DFT results

SnGeS₄ [P-42c, tetragonal] | PBEsol | conventional cell volume 296.2 Å³ | number of atoms in the cell 12
HfSn₃O₈ [Immm, orthorhombic] | PET-OMat-S (machine-learned potential) | conventional cell volume 303.9 Å³ | number of formula units Z 2
Ta₂CrRu [Fm-3m, cubic] | r2SCAN | conventional cell volume 243.0 Å³ | number of atoms in the cell 16
Na₂CsNbO₄ [I-42m, tetragonal] | r²SCAN+D3(BJ) | conventional cell volume (16 atoms) 281.0 Å³